Computed values

Crystal  Symmetry  Theory  Result
tetragonal osmium zinc silicide Os4ZnSi3  P4/mmm  r2SCAN  unit-cell volume 102.4 Å³; number of formula units Z 1; volume per atom 12.80 Å³
AlB2-type NbB2  P6/mmm  PET-OMAD-S (machine-learned potential)  unit-cell volume (3 atoms) 27.33 Å³